According to DFT-r2SCAN, the (110) face of orthorhombic Sm3InS6 (space group Pnnm) (InS2 (out of In2S2) termination above S, from the bulk band edges) (remark: 4f levels left out) has a surface ionization energy of 6.30 eV.
According to HSE06 + SOC, orthorhombic Ag2CdSnTe2Se2 (space group Fmm2) has a undoped Seebeck coefficient (300 K) of -328 μV/K, a undoped Seebeck coefficient (600 K) of -182 μV/K and a undoped Seebeck coefficient (900 K) of -128 μV/K.
At the HISS level, tetragonal Hf3B2 (space group P4/mbm) shows a density of states within about 0.4 eV of the Fermi level of 0.662 states/eV per atom.
According to DFT-r2SCAN, hexagonal MoPd3Pt3 (space group P63/m) has a colour CIELAB (L*) of 86, a colour CIELAB (a*) of 1, a colour CIELAB (b*) of 3 and a colour CIELAB (C*) of 3.
According to r2SCAN with HSE06 band edges, a Pm-on-Ag substitution (PmAg) in monoclinic Ag2SiSe3 (space group P21/c) (reduced coordinates (0.27, 0.54, 0.76), position 4e) (remark: further charges may be stable) has a zero phonon line (hole capture at charge 0) of 1.36 eV, a relaxation energy (hole capture at charge 0) of 0.57 eV, a mean phonon energy (hole capture at charge 0) of 20 meV, a lower bound on the Huang Rhys factor (hole capture at charge 0) of 27.9, a classical barrier to nonradiative capture (hole capture at charge 0) of 0.27 eV and an emission peak if radiative (hole capture at charge 0) of 0.79 eV.
At the r2SCAN+U+rVV10 level, trigonal K3AgMn2Cl9 (space group P-3m1) shows a volume of 25.0 Å³/atom.
According to DFT-r2SCAN, orthorhombic ZrV3C (space group Pnma) has an interband ε2 (3 eV) of 20 and an interband ε2 (5 eV) of 11.
At the DFT-r2SCAN level, orthorhombic Ce2Ni3Si5 (space group Ibam) shows an electrons per atom (filled shells, Si 3p) of 2.8 and a band centre from the Fermi level (filled shells, Si 3p) of -3.89 eV.
At the DFT-r2SCAN level, rhombohedral NaBO2 (space group R-3c) shows a formation energy of -2.44 eV/atom. Measurements on it find a formation enthalpy of -977 kJ/mol, or -2.531 eV/atom (298 K).
At the DFT-r2SCAN level, the (100) face of double perovskite Ba2TmNbO6 (O termination above 2 Ba, from the bulk band edges) (remark: 4f levels left out) shows a surface electron affinity of 0.69 eV.
At the DFT-r2SCAN level, tetragonal Mg3Rh4Al (space group P4/mmm) shows a permittivity at 633 nm (ε1) of -5.9 and a permittivity at 633 nm (ε2) of 13.
At the DFT-r2SCAN level, the (10-11) face of rhombohedral ScHf4N5 (space group R-3m) (half a plane of Sc termination above N) shows a surface energy of 2.54 J/m2.
According to DFT-r2SCAN, triclinic Ba6Mo5AsO24 (space group P-1) has a shear modulus of 25 GPa and a Young's modulus of 65 GPa.
At the DFT-r2SCAN level, rhombohedral Sc5SeS4 (space group R-3m) shows a mean Bader basin volume (Sc) of 10.9 Å³, a mean Bader basin volume (Se) of 28.3 Å³ and a mean Bader basin volume (S) of 24.8 Å³.
At the DFT-r2SCAN level, cubic MgPtGe (space group F-43m) shows a shear modulus of 30.8 GPa, a Young's modulus of 84.4 GPa, a Poisson ratio of 0.37, a density of 8.81 g/cm³, a hydrostatic bulk modulus of 110 GPa and a universal anisotropy index of 0.05.
At the r2SCAN with HSE06 band edges level, antisite Zn on the Sn sublattice (ZnSn) in tetragonal Zn2SnO4 (space group P4122) (remark: further charges may be stable) shows a unpaired electrons (charge -1) of 1 and a unpaired electrons (charge -2) of 0.00.
At the DFT-r2SCAN level, trigonal TiFeAl (space group P-3m1) (remark: the magnetic order is undecided) shows a largest atomic moment of 1.50 μB, a magnetisation of 0.00 T, a size of the spin polarisation at Fermi level of 0.00 % and a lead of parallel spins over the best other order of -2 meV per magnetic atom.
According to DFT-r2SCAN, orthorhombic Ca2Pd2Cu (space group Immm) has a mean Bader charge (Ca) of 1.35 e, a mean Bader charge (Pd) of -1.16 e and a mean Bader charge (Cu) of -0.39 e.
According to PET-OMat-S (machine-learned potential), the (001) face of tetragonal BeP2 (space group P41212) (thickness t = 4.2 Å) has a surface energy of 0.72 J/m2.
According to r2SCAN+rVV10, tetragonal YAgBi2 (space group P4/nmm) has a states at Fermi level with spin-orbit coupling of 0.28 per eV per atom.
At the r2SCAN+rVV10 level, K2TaSe2 (space group P63/mmc) shows a volume of 27.6 Å³/atom.
According to DFT-r2SCAN, tetragonal BaMg2P2 (space group I4/mmm) has a bulk modulus of 48 GPa.
At the DFT-r2SCAN level, cubic SrRhP (space group P213) shows an elastic constant (C11) of 117 GPa, an elastic constant (C12) of 84.4 GPa and an elastic constant (C44) of 41.7 GPa.
According to DFT-HSE06, gamma-Ge3N4 (space group Fd-3m) (+1% [001] uniaxial strain) has a lowest optical phonon at the zone centre (negative if imaginary) of 153.7 cm⁻¹.
According to r2SCAN+U+rVV10, triclinic KCaCo2Cl8 (space group P-1) has an energy above hull of 98 meV/atom and a density of 2.56 g/cm³.
According to DFT-r2SCAN, tetragonal Ir2MnGa (space group P4/mmm) has a states at the Fermi level per eV per atom of its element (Ir 5d) of 0.44, a states at the Fermi level per eV per atom of its element (Mn 3d) of 0.45, a states at the Fermi level per eV per atom of its element (Ga 4s) of 0.033 and a states at the Fermi level per eV per atom of its element (Ga 4p) of 0.065.
According to DFT-r2SCAN, cubic LiNiGa2 (space group Fm-3m) has a shear modulus of 56 GPa and a Young's modulus of 143 GPa.
According to r2SCAN+rVV10, monoclinic C7H2NBr2Cl (space group P21/m) has a formation energy of 0.13 eV/atom.
According to DFT-r2SCAN, hexagonal URhAl (space group P-62m) has a resistivity times mean free path along worst axis of 47.9 ×10⁻¹⁶ Ω m².
According to DFT-HSE06, the (001) face of orthorhombic K2PtTe2 (space group Immm) (K termination above PtTe2, from the bulk band edges) has a surface electron affinity of 1.21 eV.
At the DFT-r2SCAN level, tetragonal Zr2TiO6 (space group P42/mnm) shows a highest phonon frequency of 791 cm-1, a mean phonon frequency of 356 cm-1, a Debye temperature of the mean phonon frequency of 684 K, a widest phonon gap of 56 cm-1, a zero point energy of 66.3 meV/atom and an isochoric specific heat at 298 K of 0.529 J/(g K).
According to r2SCAN+rVV10, monoclinic CsNaYCl5 (space group C2/c) has a hole mass (along b) of 4.0 m_e and a hole mass (at 2° from a) of 4.1 m_e.